Formula	Space group	Method	Bulk elastic modulus [GPa]
GaCu2Se2S	Cc	DFT (r2SCAN)	76